DFT results

- BaPbWO₆ (P312, No. 149): CHGNet 0.3.0+D3(BJ) (machine-learned potential) cell volume V (9 atoms) 148.2 Å³
- Ac₂S₂Te (P-3m1, No. 164): r²SCAN+SOC unit-cell volume 167.7 Å³, number of atoms in the cell 5
- chalcopyrite AgGaSe₂: PBEsol unit cell volume (16 atoms) 389.5 Å³
- WCoPt₂ (Cmcm, No. 63): r2SCAN unit cell volume (16 atoms) 228.9 Å³
- C₂₄H₃₂N₁₀NiO₁₀ (P-1, No. 2): r²SCAN+rVV10 volume of the unit cell 684.5 Å³, number of formula units Z 1, volume per atom 8.890 Å³
- SrSnF₆ (Fm-3m, No. 225): r2SCAN unit cell volume (32 atoms) 671.2 Å³, volume per atom 20.98 Å³
- Sb₂SeTe₂ (C2/m, No. 12): PBEsol+D3(BJ) cell volume (Z = 2) 282.3 Å³
- LiScPtSn (F-43m, No. 216): r2SCAN volume of the conventional unit cell 272.9 Å³, number of formula units Z 4
- InAlSe2 (Cm): r2SCAN unit cell volume (16 atoms) 442.3 Å³
- In₅N₃P₂ (R-3m, No. 166): HSE06 cell volume V (hexagonal axes) 464.8 Å³, number of atoms in the cell 30
- Co₂TiGe (Fm-3m, No. 225): r2SCAN unit cell volume (16 atoms) 195.5 Å³
- xenotime YPO4 (I41/amd): r2SCAN conventional cell volume (24 atoms) 286.3 Å³